formula; space group; method; result
LiAc2USe6; R3, no. 146; r2SCAN+rVV10; "mean Li Bader volume 3.6 Å3; mean Ac Bader volume 27.2 Å3; mean U Bader volume 19.0 Å3; mean Se Bader volume 33.9 Å3"
FePTe; P21/c, no. 14; HSE06 hybrid DFT; calculated lowest direct bandgap 1.86 eV